With DFT (r2SCAN), we obtain for Y2Rh5Al2Sn (P4/mbm, tetragonal) a width of hyperbolic range of 0.00 eV and a mean interband ε2 from 800 to 2500 nm of 40.
Calculations on Nb2Mo4Al3C3 (C2/c, monoclinic) with DFT (r2SCAN) yield an electrons per atom (filled shells, C 2p) of 3.1 and a band centre from the Fermi level (filled shells, C 2p) of -5.39 eV.
Calculations on perovskite-type ErRh3B with DFT (r2SCAN) yield a states at the Fermi level per eV per atom of its element (Er 5d) of 0.057, a states at the Fermi level per eV per atom of its element (Rh 4d) of 0.96 and a states at the Fermi level per eV per atom of its element (B 2p) of 0.022.
Calculations on CoFePaO6 (P42nm, tetragonal) with r2SCAN+U yield an electron mass (in the ab plane) of 1.7 m_e and an electron mass (along c) of 8.1 m_e.
With r2SCAN+U, we obtain for FeRhF6 (R-3, rhombohedral) a rms displacement along one axis at 298 K (Fe) of 0.071 Å, a rms displacement along one axis at 298 K (Rh) of 0.065 Å and a rms displacement along one axis at 298 K (F) of 0.099 Å.
With DFT (r2SCAN), we obtain for Ba6NiAg (P-31c) a volume of 52.0 Å³/atom.
With DFT (r2SCAN), we obtain for V6CrSn (Pm-3, cubic) a Curie temperature of 557 K, a mean field temperature of 737 K and a magnon bandwidth of 446 meV.
Calculations on CuNiF4 (P21/c, monoclinic) with r2SCAN+U and HSE06 yield a static permittivity of 5.4.